Ti2CSn (space group C2/m) by PBEsol+DMFT -> γ$_{el}$ 6.264 mJ/(mol K²)
β-MoB (space group Cmcm), -1.6% biaxial strain in the (001) plane by PBEsol+DMFT -> γ$_{el}$ 2.220 mJ/(mol K²) [observed: unstrained MoB (phase not stated): Sommerfeld coefficient 2.32 mJ/(mol K²)]